RbSbTeO6 in P312 by r2SCAN → splitting of the top two valence bands 0.01 eV
C12H18 in P-1 by r2SCAN+rVV10 → splitting of the top two valence bands 0.39 eV
Dy2ZnS2O14Te2 in P-1 by r2SCAN → splitting of the top two valence bands 0.37 eV
Na4TlY3O8 in R-3m by r2SCAN → splitting of the top two valence bands 0.16 eV
TlC3ON3 in C2/c by r2SCAN → splitting of the top two valence bands 0.34 eV
Sr4SnN4 in P-1 by r2SCAN → splitting of the top two valence bands 0.06 eV
Ba3Ti3O6(BO3)2 in P-62m by r2SCAN → splitting of the top two valence bands 0.00 eV
NaH3SSe in C2/m by r2SCAN+rVV10 → splitting of the top two valence bands 0.02 eV